First-principles data

Q: What does r2SCAN+D3(BJ)-ATM give for Tl3K2 (I4/mmm)?
A: The conventional cell volume (Z = 4) is 752.6 Å³ and the volume per atom is 37.63 Å³.

Task: estimate the r2SCANh result for Sc2Y2Te3Se2S2 (P-1).
Answer: conventional cell volume 300.9 Å³ and number of atoms in the cell 11

Q: What does PBE+U give for Na2FeVF7 (Ima2)?
A: The conventional cell volume (Z = 4) is 605.9 Å³ and the volume per atom is 13.77 Å³.

Task: estimate the PET-MAD-S 1.6 (machine-learned potential) result for TaMoSi (Ima2).
Answer: conventional cell volume (Z = 4) 181.9 Å³

Task: estimate the PET-OMat-S (machine-learned potential) result for Eu3FeO (Pm-3m).
Answer: conventional cell volume 128.5 Å³ and number of atoms in the cell 5

Task: estimate the PBEsol result for NiFe2 (P-3m1).
Answer: conventional cell volume 32.93 Å³ and number of atoms in the cell 3

Q: What does MACE-MPA-0 (machine-learned potential) give for SiC (Cm)?
A: The conventional cell volume is 129.8 Å³ and the number of atoms in the cell is 12.

Q: What does r2SCAN give for VTa4Sb4 (I4/m)?
A: The conventional cell volume is 373.1 Å³ and the number of atoms in the cell is 18.

Task: estimate the r2SCAN result for TlK2Rb3F6 (C2/m).
Answer: conventional cell volume (24 atoms) 505.0 Å³

Q: What does r2SCAN+D3(BJ) give for AlMg2Si2 (Immm)?
A: The conventional cell volume (Z = 2) is 175.7 Å³.

Task: estimate the rigid-ion Morse (force field) result for Ti2SrCaO6 (Amm2) (remark: doubtful).
Answer: conventional cell volume 234.6 Å³, number of formula units Z 2 and volume per atom 11.73 Å³

Task: estimate the PBE result for orthorhombic ScLaO3 (Pnma).
Answer: conventional cell volume (20 atoms) 270.6 Å³

Q: What does LDA give for YGe2TaO6 (Fm-3m)?
A: The conventional cell volume is 547.3 Å³ and the number of formula units Z is 4.

Task: estimate the HISS result for Ga5N2P3 (R3m).
Answer: conventional cell volume (hexagonal axes, Z = 3) 486.7 Å³

Q: What does rigid-ion Morse (force field) give for SrSnO3 (P4/mbm)?
A: The conventional cell volume (10 atoms) is 133.9 Å³.

Q: What does r2SCAN+U give for NiAgCl2F3 (C2/c)?
A: The conventional cell volume (28 atoms) is 471.2 Å³.

Q: What does SevenNet-0 (machine-learned potential) give for NbRu2CoAl2 (Pmma)?
A: The conventional cell volume is 167.3 Å³, the number of formula units Z is 2 and the volume per atom is 13.94 Å³.

Q: What does HSE06 give for La2CaSiO6 (Cmc21)?
A: The conventional cell volume is 606.8 Å³, the number of atoms in the cell is 40 and the volume per atom is 15.17 Å³.

Task: estimate the LDA result for TeSe2 (P41212).
Answer: conventional cell volume (12 atoms) 336.6 Å³

Task: estimate the r2SCAN+rVV10 result for CdSbP (P3m1).
Answer: conventional cell volume (3 atoms) 68.60 Å³

Task: estimate the vdW-DF-cx result for cubic perovskite TiBaO3.
Answer: conventional cell volume (5 atoms) 63.54 Å³ and volume per atom 12.71 Å³

Q: What does PET-OMat-S (machine-learned potential) give for Al12Pt3Cu (Im-3m)?
A: The conventional cell volume (Z = 2) is 482.5 Å³.

Q: What does r2SCAN give for Ti2MoGa2 (P4/mbm)?
A: The conventional cell volume (10 atoms) is 156.5 Å³.

Q: What does r2SCAN+rVV10 give for BeHF (P-4)?
A: The conventional cell volume (Z = 8) is 229.9 Å³.